Calculated properties

Crystal; Symmetry; Functional; E_f [eV/atom]
CaMg3Nb5; No. 99; r2SCAN meta-GGA; 0.03